FeBiO3 (P31c, No. 159) by r2SCAN+U → theoretical density 7.82 g/cm^3, energy relative to competing phases 57 meV per atom [measured: FeBiO3 (perovskite, R3c): density = 8.331 g/cm³ (from unit-cell volume)]
AlPtSi (F-43m, No. 216) by PBEsol → theoretical density 8.55 g/cm^3, DOS at the Fermi level 0.33 per eV per atom
GaRu4V2As (P4/mmm, No. 123) by r2SCAN → theoretical density 10.05 g/cm^3, cohesion energy 5.44 eV atom⁻¹, DOS at the Fermi level 0.24 per eV per atom
Ni12Ti3Zr (R-3m, No. 166) by r2SCAN → theoretical density 8.30 g/cm^3, energy relative to competing phases 14 meV per atom, cohesion energy 5.17 eV atom⁻¹, DOS at the Fermi level 0.25 per eV per atom
Ti2CuSe4 (C2/m, No. 12) by r2SCAN+rVV10 → theoretical density 5.87 g/cm^3, energy relative to competing phases 33 meV per atom, cohesion energy 4.62 eV atom⁻¹, DOS at the Fermi level 0.53 per eV per atom
Zn3Cs2N2S (R-3m, No. 166) by r2SCAN → theoretical density 4.67 g/cm^3, energy relative to competing phases 173 meV per atom, cohesion energy 2.60 eV atom⁻¹
ThSc2CaO6 (P21/m, No. 11) by r2SCAN → theoretical density 5.92 g/cm^3, cohesion energy 7.10 eV atom⁻¹
Na4BiH (Cmc21) by r2SCAN → theoretical density 3.50 g/cm^3, energy relative to competing phases 22 meV per atom, cohesion energy 1.90 eV atom⁻¹